r2SCAN meta-GGA predicts that Ta5N6 in P63/mcm has a ρλ product along the least favorable axis of 21.6 ×10⁻¹⁶ Ω m².
r2SCAN meta-GGA gives KMoO$_{3}$ in Pm-3m a density of 5.06 g/cm³, a cohesive energy (E$_{coh}$) of 5.22 eV atom⁻¹ and a DOS at E$_{F}$ of 0.214 per eV per atom.
rVV10 predicts that a 2D sheet of SrH$_{2}$S$_{2}$ in P-3m1 (2 layers) has a valence band maximum below the vacuum level of 5.3 eV.
r²SCAN+D4 gives Sb3AsTe6 in Cm an exfoliation energy (E$_{exf}$) of 16.8 meV/Å^2.
PBEsol+DMFT predicts that Sr$_{2}$Fe$_{2}$As$_{2}$N in C2/m has a calculated band gap of 0.0 eV.
DFT (PBEsol) predicts that Li$_{2}$ZnSiS$_{4}$ in Pmn2$_{1}$ has an average volume per atom of 19 Å³ per atom.
r2SCAN meta-GGA predicts that Ca$_{6}$Tc$_{2}$N$_{6}$H in R-3 has an average volume per atom of 15 Å³ per atom.
r2SCAN meta-GGA predicts that the Mg–Nb antisite pair in Mg$_{3}$Nb$_{6}$O$_{11}$ in P-3m1 (charge: 0) has a site-exchange energy for two neighboring atoms of 2.68 eV.
r2SCAN meta-GGA gives Y2PdPt9 in P4/mmm an unscreened Drude plasma energy of 3.84 eV, a lowest of the three principal unscreened plasma energies of 2.49 eV, a lowest plasmon frequency of 21.65 eV, a solar absorptance α$_{s}$ (opaque) of 36 %, a visible light transmittance of a 10 nm film of 18 % and a spectral width of the indefinite-permittivity range of 0.00 eV.
r2SCAN meta-GGA gives CsCl-type RuSi in Pm-3m a d$_{NN}$(Ru–Si) of 2.52 Å.
r²SCAN, for the best-conducting or the mean polarisation predicts that NiAlSi in P4/nmm has an energy of the first plasmon for the polarisation of highest conductivity or averaged over polarisations of 1.97 eV.
r2SCAN meta-GGA predicts that a NbSn$_{2}$/GaP(110) Schottky contact has an energy per unit interface area of 1.06 J m⁻².
PET-OMat-S (machine-learned potential) predicts that GaGe$_{2}$Sb(110) in I-42d (4.2 Å film) has a surface formation energy of 0.6 J m⁻².
r2SCAN meta-GGA gives Sc4C2SbSe in P-6m2 a Sc 3d PDOS at E$_{F}$ (states/eV/Sc atom) of 0.25, a C 2p PDOS at E$_{F}$ (states/eV/C atom) of 0.010, a Sb 5s PDOS at E$_{F}$ (states/eV/Sb atom) of 0.012, a Sb 5p PDOS at E$_{F}$ (states/eV/Sb atom) of 0.32 and a Se 4p PDOS at E$_{F}$ (states/eV/Se atom) of 0.009.
r2SCAN meta-GGA predicts that Sc$_{2}$NiPd in P4/mmm has an absorptive part of the interband relative permittivity at 3 eV of 7.9 and an absorptive part of the interband relative permittivity at 5 eV of 12.
r2SCAN meta-GGA gives Ag2Cr3TaS8 in P2221 a mean net atomic charge of Ag from Bader analysis of 0.48 e, a mean net atomic charge of Cr from Bader analysis of 1.40 e, a mean net atomic charge of Ta from Bader analysis of 2.16 e and a mean net atomic charge of S from Bader analysis of -0.92 e.